Computed values

compound & symmetry & system & theory & result \\
\hline
B6Sb & R-3m & - & r2SCAN+rVV10, harmonic & ratio of the lowest phonon gap's upper edge to its lower (1 if there is no gap) by r2SCAN 1.03; zero-point energy by r2SCAN 113.3 meV per atom; vibrational entropy at 298 K by r2SCAN 66.5 J/(mol K) \\
monoclinic NaTl$_{2}$BiF$_{6}$ & C2/c, No. 15 & element: F & r2SCAN, harmonic & ratio of the lowest phonon gap's upper edge to its lower (1 if there is no gap) by r2SCAN 1.08; zero-point energy by r2SCAN 30.2 meV per atom; vibrational entropy at 298 K by r2SCAN 388 J/(mol K); mean frequency of F's phonons by r2SCAN 205 cm⁻¹; mean force constant of F by r2SCAN 61 N/m; root-mean-square displacement of F along one axis at 0 K by r2SCAN 0.0785 Å \\